First-principles data

1. tetragonal F6FeMg2 in P4_2/mnm, tetragonal, at T = 600 K: r2SCAN+U median mean free path of heat-carrying phonons 8.4 nm, median velocity of the phonons responsible for heat conduction 3.2 km s⁻¹, median relaxation time of heat-carrying phonons 2.3 ps
2. rhombohedral CuF6In in R-3, rhombohedral, at T = 300 K: r2SCAN meta-GGA median mean free path of heat-carrying phonons 36 nm, median velocity of the phonons responsible for heat conduction 3.2 km s⁻¹, median relaxation time of heat-carrying phonons 12 ps
3. monoclinic AgAs3Sn2 in Cc, monoclinic, at T = 300 K: r2SCAN+rVV10 median mean free path of heat-carrying phonons 110 nm, median velocity of the phonons responsible for heat conduction 1.8 km s⁻¹, median relaxation time of heat-carrying phonons 54 ps
4. beta-chromium phosphate in Cmcm, orthorhombic, at T = 600 K: r2SCAN+U median mean free path of heat-carrying phonons 30 nm, median velocity of the phonons responsible for heat conduction 4.4 km s⁻¹, median relaxation time of heat-carrying phonons 6.2 ps